r2SCAN gives CaPdPt2B in P4/mmm a unscreened plasma energy of free electrons of 4.06 eV, a least unscreened plasma energy over polarisations of 3.99 eV, a lowest plasmon of 13.62 eV, a sunlight absorbed by an opaque piece of 46 %, a daylight through a 10 nm film of 21 % and a width of hyperbolic range of 0.00 eV.